{"compound": "Sc2TaB6", "space_group": "#191", "method": "r2SCAN", "400–700 nm absorption cross section per volume of a sphere in water in the small-particle limit [μm²/μm³]": 13, "700–1350 nm absorption cross section per volume of a sphere in water in the small-particle limit [μm²/μm³]": 7.6}
{"compound": "NdCo2Al8", "space_group": "#55", "method": "r2SCAN", "⟨q_Bader⟩(Nd) [e]": 1.24, "⟨q_Bader⟩(Co) [e]": -4.46, "⟨q_Bader⟩(Al) [e]": 0.96}
{"compound": "Pm-3n Nb3Te(100) on Fdd2 Sr3P4(010)", "method": "r2SCAN+rVV10", "closest atomic contact across the interface [Å]": 2.44, "interfacial dipole [eV]": 1.13}
{"compound": "Ti3Rh2Pt2", "space_group": "#12", "method": "r2SCAN", "ħω_p (intraband, unscreened) [eV]": 2.79, "smallest eigenvalue of the unscreened plasma frequency tensor [eV]": 2.58, "lowest bulk plasmon energy [eV]": 12.30, "solar absorptance at zero transmittance [%]": 43, "VLT (10 nm film) [%]": 15, "spectral extent of optical hyperbolicity [eV]": 0.00}
{"compound": "NASICON Na4Zr2Si3O12", "method": "r2SCAN", "4d-projected electron count per Zr site in the occupied bands": 1.8, "zirconium 4d band centre (filled states only, valence band top at zero) [eV]": -3.39, "3p-projected electron count per Si site in the occupied bands": 0.9, "silicon 3p band centre (filled states only, valence band top at zero) [eV]": -3.80, "2p-projected electron count per O site in the occupied bands": 5.1, "oxygen 2p band centre (filled states only, valence band top at zero) [eV]": -2.23}
{"compound": "Cu3S2", "space_group": "#155", "method": "r2SCAN", "formation energy [eV atom⁻¹]": -0.22}
{"compound": "CdAl4As4Te", "space_group": "#160", "method": "PET-OMat-S (machine-learned potential)", "incompressibility [GPa]": 59}
{"compound": "FeCr8Mo7F48", "space_group": "#148", "method": "r2SCAN", "remark": "the magnetic order is undecided", "total magnetic moment per atom [μB per atom]": 0.03}
{"compound": "Fe2MnAl", "space_group": "#38", "lab value": "Fe2MnAl (L2_1, Fm-3m): saturation moment per atom 0.395 μB", "method": "r2SCAN", "maximum local magnetic moment [μB]": 3.15, "spontaneous magnetization [T]": 1.85, "magnitude of the spin polarization at the Fermi level [%]": 51, "energy of the lowest non-ferromagnetic order relative to the ferromagnetic state [meV per magnetic atom]": 43}
{"compound": "Mg2VO3", "space_group": "#71", "system": "T = 300 K", "method": "r2SCAN+U", "lattice thermal conductivity along the a axis within a single 100 nm grain [W m-1 K-1]": 22, "b-axis κ_ph within one 100 nm crystallite [W m-1 K-1]": 18, "grain-interior phonon thermal conductivity parallel to c at 100 nm grain size [W m-1 K-1]": 16}
{"compound": "lanthanum aluminate (110) (Pm-3m) deposited on zinc telluride (110) (F-43m)", "method": "r2SCAN+rVV10 with HSE06 band edges", "valence-band offset (film minus the substrate) [eV]": -2.72, "conduction-band offset (film minus the substrate) [eV]": 0.118}
{"compound": "Mg2TaVO6", "space_group": "#146", "method": "r2SCAN+U", "energy above the convex hull [meV per atom]": 32, "calculated density [g/cm3]": 5.91, "formation energy E_f calculated with spin–orbit coupling (SOC) [eV atom⁻¹]": -2.991}
{"compound": "Sr2MgPt4Al3", "space_group": "P-4m2", "method": "r2SCAN", "remark": "metallic, and in good metals electrons carry most of the heat", "ratio of bulk modulus to shear modulus": 4.11, "longitudinal sound velocity [km/s]": 3.83, "transverse speed of sound [km/s]": 1.64, "Debye-averaged speed of sound [km/s]": 1.85, "Debye temperature (Θ_D) [K]": 203, "κ_L,min [W m-1 K-1]": 0.53}
{"compound": "NaCaBiO3", "space_group": "C2/c", "method": "r2SCAN", "ΔE(VB1–VB2) [eV]": 0.89}
{"compound": "Zr2PdCu", "space_group": "#123", "method": "r2SCAN", "ε″ (interband, 0.5 eV)": 100, "ε″ (interband, 0.75 eV)": 79, "ε″ (interband, 1 eV)": 30, "ε″ (interband, 1.25 eV)": 21, "ε″ (interband, 1.5 eV)": 17, "ε″ (interband, 2 eV)": 13}
{"compound": "Mo6PCl17", "space_group": "#44", "method": "r2SCAN+U+rVV10", "total magnetic moment per atom [μB per atom]": 0.00}
{"compound": "Mg2CoSi2", "space_group": "#12", "method": "r2SCAN", "ρλ product along the least favorable axis [×10⁻¹⁶ Ω m²]": 26.6}
{"compound": "Sn4GaS8", "space_group": "#216", "method": "MS0", "formation energy [eV atom⁻¹]": -0.34}
{"compound": "LaCu2Zn", "space_group": "#194", "method": "r2SCAN", "spectral extent of optical hyperbolicity [eV]": 0.00, "average interband ε₂ between 800 and 2500 nm": 35}
{"compound": "Y2P", "space_group": "#62", "method": "r2SCAN", "reflectance dip wavelength [nm]": 520, "reflectance R(λ_dip) [%]": 33}
{"compound": "MgAl10O16", "space_group": "R3m", "method": "r2SCAN", "energy above the convex hull [meV per atom]": 30, "cohesive energy (E_coh) [eV atom⁻¹]": 6.34, "calculated density [g/cm3]": 3.64}
{"compound": "SrCa2Sc6O12", "space_group": "P-3", "method": "r2SCAN shifted to the HSE06 gap", "direct-transition absorption onset at α = 1 × 10⁴ cm⁻¹ [eV]": 5.16, "calculated offset of the absorption onset above the band gap [eV]": 0.60, "direct-transition absorption onset at α = 10 × 10⁴ cm⁻¹ [eV]": 6.29, "direct contribution to the absorption coefficient at 589 nm [per μm]": 0.00, "ideal solar conversion efficiency of a 0.5 micron thick PV cell without phonon-assisted absorption [%]": 0.0}
{"compound": "Ga2SiSe", "space_group": "#122", "system": "Ni-on-Ga substitution (Ni(Ga))", "method": "r2SCAN with HSE06 band edges", "remark": "further charges may be stable", "(−/0) thermodynamic transition level above the valence band edge [eV]": 0.78, "(−/0) thermodynamic transition level below the conduction band edge [eV]": 0.97, "(2−/−) thermodynamic transition level above the valence band edge [eV]": 1.32, "(2−/−) thermodynamic transition level below the conduction band edge [eV]": 0.43}
{"compound": "Mn3Ir5", "space_group": "#65", "method": "r2SCAN", "mean atomic volume [Å^3/atom]": 13.8}
{"compound": "Yb2Zn17", "space_group": "#166", "method": "r2SCAN", "ρλ product along the least favorable axis [×10⁻¹⁶ Ω m²]": 16.0}
{"compound": "Ni4O(PO4)2", "space_group": "#14", "method": "r2SCAN+U", "absolute difference between majority- and minority-spin VBM energies [eV]": 0.11, "opposite-spin conduction band edge above the CBM [eV]": 0.37}
{"compound": "Ti6CN5", "space_group": "#12", "method": "r2SCAN", "VLT (10 nm film) [%]": 72, "spectral extent of optical hyperbolicity [eV]": 0.00, "average interband ε₂ between 800 and 2500 nm": 30}
{"compound": "CeNBr", "space_group": "#129", "method": "r2SCAN+rVV10", "5d-projected electron count per Ce site in the occupied bands": 1.8, "cerium 5d band centre (filled states only, valence band top at zero) [eV]": -2.70, "4f-projected electron count per Ce site in the occupied bands": 1.0, "cerium 4f band centre (filled states only, valence band top at zero) [eV]": -0.87, "2p-projected electron count per N site in the occupied bands": 3.6, "nitrogen 2p band centre (filled states only, valence band top at zero) [eV]": -1.46}
{"compound": "Y6ScAlN8", "space_group": "#166", "system": "neutral Y monovacancy (V(Y)) (site 2 of 3), supercell size: 48 atoms", "method": "r2SCAN", "mean outward relaxation of the nearest neighbours around the defect [Å]": 0.179, "maximum host-atom displacement Δr_max [Å]": 0.183}
{"compound": "HfPt4Se9Te", "space_group": "#156", "method": "LDA", "density of states within about 0.4 eV of the Fermi energy [states/eV per atom]": 0.286}
{"compound": "perovskite LaInO3", "system": "La monovacancy (V(La)), at the chemical potential limit most favorable to the defect", "method": "r2SCAN with HSE06 band edges", "remark": "further charges may be stable", "ΔH_f (E_F = E_VBM + E_g/2) [eV]": 2.30}
{"compound": "W3Ga", "space_group": "#223", "method": "r2SCAN", "5d-projected electron count per W site in the occupied bands": 5.0, "normalized first moment of the occupied W 5d projected density of states about E_F [eV]": -3.10, "4s-projected electron count per Ga site in the occupied bands": 1.1, "normalized first moment of the occupied Ga 4s projected density of states about E_F [eV]": -8.33, "4p-projected electron count per Ga site in the occupied bands": 2.5, "normalized first moment of the occupied Ga 4p projected density of states about E_F [eV]": -4.18}